First-principles data

When tetragonal VAg₂KS₄ (I-42m) is calculated with DFT-PBE, the volume is 24 A^3/atom.